compound; space group; functional; heat capacity at constant pressure at 300 K by a learned potential [J/(mol K)]
Ce2 Ir2 O7; Fd-3m; a learned potential, quasi-harmonic to first order, at constant pressure, on a structure that the potential relaxed and DFT didn't; 221